Computed values

Q: What does HSE06 give for Cd2 Ge1 Te4 (I-4, #82)?
A: The theoretical minimum direct band gap is 1.29 eV, the theoretical fundamental gap including spin–orbit effects is 1.00 eV and the theoretical minimum direct band gap with spin-orbit coupling is 1.00 eV.